With HSE06, we obtain for a vacancy on the O sublattice next to F replacing O in sapphire (Al₂O₃) (remark: F_O–v_O(-2) has rearranged away from the named sites) a total magnetic moment in charge state -2 of 1 μB.
With HSE06, we obtain for a Si self-interstitial next to a substitutional Au dopant in diamond cubic Si (space group Fd-3m) (remark: Au_Si–Si_i(+1) has rearranged away from the named sites) a total magnetic moment in charge state +1 of 0 μB.
Calculations on S replacing O in alpha-quartz GeO₂ (space group P3₁21) with HSE06 yield a total magnetic moment in charge state +1 of 1 μB and a total magnetic moment in charge state 0 of 0 μB.
With HSE06, we obtain for Mg replacing Ga next to As replacing N in wurtzite GaN (space group P6₃mc) (remark: As_N–Mg_Ga can rearrange into a lower defect) a total magnetic moment in charge state 0 of 1 μB and a total magnetic moment in charge state -1 of 0 μB.
Calculations on Si replacing Zr next to Cl replacing O in monoclinic ZrO₂ (space group P2₁/c) with HSE06 (remark: the host may rearrange around Cl_O–Si_Zr(+3)) yield a total magnetic moment in charge state +3 of 0 μB.
With HSE06, we obtain for P on C's site next to S on C's site in C (space group Fd-3m) a total magnetic moment in charge state +2 of 1 μB, a total magnetic moment in charge state +1 of 0 μB, a total magnetic moment in charge state -1 of 0 μB and a total magnetic moment in charge state -2 of 1 μB.
With HSE06, we obtain for Y replacing Hf next to F replacing O in m-HfO₂ a total magnetic moment in charge state +1 of 1 μB, a total magnetic moment in charge state 0 of 0 μB and a total magnetic moment in charge state -1 of 1 μB.
Calculations on an interstitial H atom next to an As-on-B antisite defect in cubic BAs (space group F-43m) with HSE06 yield a total magnetic moment in charge state +1 of 0 μB, a total magnetic moment in charge state 0 of 1 μB and a total magnetic moment in charge state -1 of 0 μB.
Calculations on W replacing In next to Mg replacing Zn in ZnGaInO₄ (space group P2/m) (ordered alloy) with HSE06 (remark: Mg_Zn–W_In(+3) may not be converged) yield a total magnetic moment in charge state +3 of 0 μB.
With HSE06, we obtain for Mg replacing Si next to F replacing C in 4H-SiC (space group P6₃mc) a total magnetic moment in charge state +1 of 0 μB and a total magnetic moment in charge state -1 of 0 μB.
With HSE06, we obtain for a Si-on-N antisite defect next to Al replacing Si in β-Si₃N₄ (remark: Al_Si–Si_N(+4) may not be converged) a total magnetic moment in charge state +4 of 0 μB.
Calculations on a vacancy on the Ga sublattice next to Al replacing Ga in monoclinic Ga₂O₃ with HSE06 (remark: Al_Ga–v_Ga can rearrange into a lower defect) yield a total magnetic moment in charge state -1 of 2 μB and a total magnetic moment in charge state -3 of 0 μB.
With HSE06, we obtain for N replacing O next to Cu replacing Zn in wurtzite ZnO a total magnetic moment in charge state +3 of 1 μB, a total magnetic moment in charge state +2 of 2 μB, a total magnetic moment in charge state 0 of 2 μB and a total magnetic moment in charge state -1 of 1 μB.
With HSE06, we obtain for a substitutional Sn dopant next to a substitutional N dopant in Ge-I a total magnetic moment in charge state +1 of 0 μB, a total magnetic moment in charge state 0 of 1 μB and a total magnetic moment in charge state -1 of 0 μB.
Calculations on a vacancy on the O sublattice next to W replacing Hf in ZrHfO₄ (space group Pc) (ordered alloy) with HSE06 (remark: another spin is within 0.1 eV) yield a total magnetic moment in charge state +2 of 0 μB.
Calculations on a F self-interstitial next to O replacing F in cubic CaF₂ with HSE06 (remark: O_F–F_i(+1) has rearranged away from the named sites) yield a total magnetic moment in charge state +1 of 1 μB.